DFT results

| Crystal | Symmetry | Method | Remark | NMOS drive current [μA/μm] |
|---|---|---|---|---|
| Bi₃ScS₆ | R-3 | DEVSIM, from AMSET on HSE06's bands | with a gap too narrow to bar tunnelling | 76 |